Simulation summary

## VWB3 (Cmcm), partner: Cu(001)
r2SCAN+rVV10 results
adhesion energy per unit area on Cu(001) calculated with r2SCAN+rVV10: 4.19 J/m²